Simulation summary

Crystal  Symmetry  Functional  Result
Ru3Rh2CoAl6  Immm  r²SCAN  volume of the unit cell 309.7 Å³; number of atoms in the cell 24; volume per atom 12.90 Å³
BiScO3 (bismuth scandium oxide)  P3m1  MACE-MPA-0 (machine-learned potential)  volume of the unit cell 68.37 Å³; number of atoms in the cell 5
ZrTe (zirconium monotelluride)  P-6m2  PET-OMAD-S (machine-learned potential)  volume of the unit cell (2 atoms) 46.81 Å³
LaCuAl3  Fmm2  r²SCAN  volume of the unit cell (Z = 4) 392.0 Å³
Cd7ZnSe8  P3m1  PET-OMat-S (machine-learned potential)  volume of the unit cell 466.0 Å³; number of formula units Z 1; volume per atom 29.12 Å³
PtNi  R-3m  MACE-MPA-0 (machine-learned potential)  volume of the unit cell (hexagonal axes, 6 atoms) 81.60 Å³; volume per atom 13.60 Å³
CaTi3N4  R-3m  PBEsol  volume of the unit cell (hexagonal axes) 245.0 Å³; number of atoms in the cell 24
NbWO5  Pmmm  PET-OMat-S (machine-learned potential)  volume of the unit cell 200.8 Å³; number of formula units Z 2